Computed values

- Ag2GeS3 (010) (space group Cmc2_1, no. 36), slab: large: the study of adsorption in HSE06+D4 (starting from r2SCAN+rVV10's structures) H adsorption energy (HSE06+D4) 0.32 eV
- Ti28Au12Si2C21 (001) (space group P-1, no. 2): the study of adsorption in HSE06+D4 (starting from r2SCAN's structures) H adsorption energy (HSE06+D4) -0.47 eV, Cl adsorption energy (HSE06+D4) -1.27 eV, difference in adsorption energies ΔE_ads(H) − ΔE_ads(Cl) from D4-corrected HSE06 0.80 eV